First-principles data

DFT (r2SCAN) gives SrBPO5 (strontium borophosphate) (P3121) (remark: signs depend on the cell's orientation) a second-harmonic coefficient (d11) of 0.11 pm/V.